According to HSE, cubic CaPd$_{3}$Ti$_{4}$O$_{12}$ (space group #204) has a unit cell volume (Z = 2) of 416.4 Å³.
At the rev-vdW-DF2 level, rhombohedral Sb (space group #166) shows a unit cell volume (hexagonal axes) of 188.0 Å³, a number of atoms in the cell of 6 and a volume per atom of 31.33 Å³.
At the MACE-MPA-0 (machine-learned potential) level, tetragonal Ru$_{4}$NiAu (space group #123) shows a unit cell volume of 85.17 Å³ and a number of atoms in the cell of 6.
According to r2SCAN+rVV10, anti-CdCl2-type Cs$_{2}$O (space group #166) has a unit cell volume (hexagonal axes) of 287.2 Å³ and a number of atoms in the cell of 9.
According to r2SCAN+U, monoclinic Na$_{3}$VF$_{6}$ (space group #12) has a unit cell volume of 254.4 Å³, a number of formula units Z of 2 and a volume per atom of 12.72 Å³.
At the r2SCAN+rVV10 level, tetragonal Cs$_{3}$TlBr$_{4}$ (space group #141) shows a unit cell volume of 1171 Å³, a number of atoms in the cell of 32 and a volume per atom of 36.59 Å³.
According to DFT-LDA, trigonal CaZn$_{2}$N$_{2}$ (space group #164) has a unit cell volume (5 atoms) of 58.15 Å³.
At the r²SCAN level, tetragonal VCuAl$_{2}$ (space group #123) shows a unit cell volume of 54.12 Å³ and a number of formula units Z of 1.
At the GGA-PBEsol level, orthorhombic Zr$_{2}$Nb$_{2}$CN$_{3}$ (space group #65) shows a unit cell volume (16 atoms) of 181.7 Å³.
At the r2SCAN+U level, hexagonal GaMoO$_{3}$ (space group #194) shows a unit cell volume of 112.2 Å³ and a number of atoms in the cell of 10.
At the SevenNet-0 (machine-learned potential) level, monoclinic Na$_{2}$BiInS$_{4}$ (space group #10) shows a unit cell volume of 184.8 Å³ and a number of atoms in the cell of 8.
According to SevenNet-l3i5 (machine-learned potential), monoclinic Zr$_{6}$AlSb (space group #12) has a unit cell volume (16 atoms) of 351.7 Å³.
According to r²SCAN, rhombohedral Al$_{2}$SiCN$_{2}$ (space group #160) has a unit cell volume (hexagonal axes) of 373.7 Å³, a number of atoms in the cell of 36 and a volume per atom of 10.38 Å³.
According to GGA-PBEsol, 2H-AlP has a unit cell volume (4 atoms) of 81.78 Å³.
At the r²SCAN level, tetragonal NiSi$_{3}$P$_{4}$ (space group #121) shows a unit cell volume of 276.8 Å³ and a number of atoms in the cell of 16.
At the r²SCAN level, rhombohedral Mg$_{2}$Be$_{3}$STe$_{4}$ (space group #160) shows a unit cell volume (hexagonal axes) of 751.7 Å³ and a number of formula units Z of 3.
According to SevenNet-0 (machine-learned potential), FePb2TaO6 (space group Fm-3m) (remark: not the ground state) has a unit cell volume of 526.2 Å³, a number of formula units Z of 4 and a volume per atom of 13.15 Å³.
According to r2SCAN+rVV10, monoclinic DySc$_{2}$In$_{3}$Te$_{6}$ (space group #12) has a unit cell volume (24 atoms) of 744.7 Å³.
According to r2SCAN+D3(BJ), cubic AsTe (space group #225) has a unit cell volume (8 atoms) of 201.6 Å³ and a volume per atom of 25.20 Å³.
According to rigid-ion Morse (force field), MgO (space group Fm-3m) has a unit cell volume of 76.24 Å³ and a number of atoms in the cell of 8.
At the r²SCAN level, cubic La$_{2}$Pd$_{6}$B (space group #225) shows a unit cell volume (Z = 4) of 628.2 Å³.
According to r2SCAN+U, hexagonal BaCoSiO$_{4}$ (space group #173) has a unit cell volume (Z = 2) of 211.3 Å³.
According to GGA-PBE, α-berlinite (AlPO$_{4}$) has a unit cell volume of 247.7 Å³ and a number of formula units Z of 3.
According to r²SCAN, LuZnBe(PO4)F4 (space group Cm) has a unit cell volume (Z = 2) of 292.6 Å³ and a volume per atom of 12.19 Å³.
According to OFR2, tetragonal Ni$_{2}$AuSi (space group #123) has a unit cell volume of 49.32 Å³ and a number of atoms in the cell of 4.
According to r²SCAN, orthorhombic HfRh (space group #51) has a unit cell volume (Z = 6) of 206.5 Å³.
According to r2SCAN+rVV10, BiFeSb14Te24 (space group Cm) has a unit cell volume of 2600 Å³ and a number of atoms in the cell of 80.
According to r²SCAN, CuAlW2O8 (space group P-3m1) has a unit cell volume (12 atoms) of 154.8 Å³.
According to r²SCAN, Na2O (space group Pnma) has a unit cell volume of 154.8 Å³ and a number of atoms in the cell of 12.
According to PBE+U, FeSO3F (space group P21/c) has a unit cell volume (24 atoms) of 309.4 Å³.
According to r2SCAN-L, Na2CdSiSe4 (space group I-4) has a unit cell volume (16 atoms) of 449.3 Å³ and a volume per atom of 28.08 Å³.
At the r2SCAN+rVV10+SOC level, PdPtH6 (space group R-3) shows a unit cell volume (hexagonal axes, 24 atoms) of 197.2 Å³.